DFT results

At the r²SCAN with HSE06 band edges level, the point defect $\mathrm{V_{O}}$ in Au2 Ba1 O8 Sr4 (I4/mmm) (remark: further charges may be stable) shows a trap level E$_t$ − E$_v$ (+1/+2) of 0.35 eV, a trap depth E$_c$ − E$_t$ (+1/+2) of 2.66 eV, a trap level E$_t$ − E$_v$ (0/+1) of 1.37 eV and a trap depth E$_c$ − E$_t$ (0/+1) of 1.65 eV.